Task: estimate the MACE-MPA-0 (machine-learned potential) result for FeCoNi2 (F-43m).
Answer: conventional cell volume (16 atoms) 181.3 Å³

Task: estimate the PBEsol result for TiCo2Al2 (I4mm, #107).
Answer: unit cell volume (Z = 2) 124.4 Å³

Q: What does SevenNet-l3i5 (machine-learned potential) give for TiNbC2 (R-3m, #166)?
A: The unit cell volume (hexagonal axes, 12 atoms) is 129.8 Å³.

Q: What does r²SCAN give for Sc4Ni5Al (P4/mmm, #123)?
A: The conventional cell volume (10 atoms) is 148.4 Å³.

Task: estimate the r²SCAN result for CsSrI3 (Cmcm, #63).
Answer: volume of the unit cell 970.8 Å³ and number of formula units Z 4

Q: What does LDA give for SnGe3 (P3m1, #156)?
A: The cell volume is 98.11 Å³ and the number of formula units Z is 1.

Q: What does PBEsol give for Hf5Mo2 (I4/mmm, #139)?
A: The cell volume (Z = 2) is 274.0 Å³ and the volume per atom is 19.57 Å³.

Q: What does MACE-MPA-0 (machine-learned potential) give for LiGaS2 (P3m1)?
A: The volume of the unit cell is 82.81 Å³, the number of atoms in the cell is 4 and the volume per atom is 20.70 Å³.

Task: estimate the MS2 result for α-La.
Answer: unit cell volume 142.8 Å³ and number of atoms in the cell 4

Task: estimate the PET-MAD-S 1.6 (machine-learned potential) result for In4P2AsSb (Cm, #8).
Answer: conventional cell volume 456.3 Å³, number of formula units Z 2 and volume per atom 28.52 Å³

Task: estimate the r²SCAN result for Ge2Si3C3 (Pm, #6).
Answer: cell volume V (Z = 1) 104.1 Å³

Task: estimate the HSE06 result for Sr5V4O15 (P-3m1, #164).
Answer: conventional cell volume (24 atoms) 283.4 Å³

Task: estimate the PBEsol+D3 result for Te (P3_121, #152) (remark: doubtful: it relaxed to a cell whose proportions differ from the given one's by over 8%).
Answer: unit cell volume 92.90 Å³ and number of atoms in the cell 3

Task: estimate the r²SCAN result for TiNbIr2 (P4/mmm, #123).
Answer: unit cell volume (Z = 1) 61.72 Å³ and volume per atom 15.43 Å³

Q: What does PBEsol give for sidorenkite (Na3MnCPO7)?
A: The cell volume is 311.4 Å³ and the number of atoms in the cell is 26.

Task: estimate the MS2 result for ZrWSi4 (F222, #22).
Answer: unit cell volume (24 atoms) 355.4 Å³ and volume per atom 14.81 Å³

Q: What does r²SCAN give for Ti6Co7Al16 (Fm-3m)?
A: The volume of the conventional unit cell (Z = 4) is 1596 Å³.

Q: What does PBEsol give for Ir3Ag3Sb2 (P4mm)?
A: The volume of the unit cell (Z = 1) is 135.6 Å³ and the volume per atom is 16.95 Å³.

Q: What does r²SCAN+D3(BJ)-ATM give for MgCd2Se3 (P3m1, #156)?
A: The unit cell volume is 331.5 Å³ and the number of atoms in the cell is 12.

Task: estimate the PET-OMAD-S (machine-learned potential) result for ZnIn2Se4 (I-4, #82).
Answer: unit cell volume 370.3 Å³, number of formula units Z 2 and volume per atom 26.45 Å³

Q: What does r²SCAN give for ScPdCuNi3 (R3m)?
A: The volume of the conventional unit cell (hexagonal axes) is 230.6 Å³, the number of formula units Z is 3 and the volume per atom is 12.81 Å³.

Q: What does r²SCAN give for CuPSe (Pnma)?
A: The volume of the conventional unit cell (12 atoms) is 232.1 Å³.

Task: estimate the GFN1-xTB (tight binding) result for InAl2P3 (I-4m2).
Answer: unit cell volume 277.0 Å³ and number of atoms in the cell 12

Q: What does r²SCAN give for Ca2PuF7 (Immm)?
A: The volume of the unit cell is 260.8 Å³, the number of atoms in the cell is 20 and the volume per atom is 13.04 Å³.